Simulation summary

When CoAl3O6 in R-3, no. 148 is calculated with r2SCAN meta-GGA, the cell volume V (hexagonal axes) is 510.6 Å³ and the number of atoms in the cell is 60. When SrBiCuS2Te in Cmcm, no. 63 is calculated with PET-MAD-S 1.6 (machine-learned potential), the cell volume V (24 atoms) is 641.2 Å³. We ran r2SCAN+rVV10 on Ag4CuI5 in P-1, no. 2 and found that its cell volume V (20 atoms) is 619.6 Å³. When Ba2ScO3 in Immm is calculated with AM05, the cell volume V (12 atoms) is 217.5 Å³.